At the Boltzmann equation in PBEsol level, Ba2CrNbO6 [P63/mmc] (temperature: 300) (remark: without scattering by spins) shows an average phonon thermal conductivity at 300 K from Boltzmann transport with the PBEsol functional of 5.09 W/m·K, a lattice thermal conductivity along the least conductive direction at 300 K (BTE, PBEsol) of 4.75 W/m·K and a κ_L,max/κ_L,min at 300 K from the PBEsol phonon BTE of 1.11.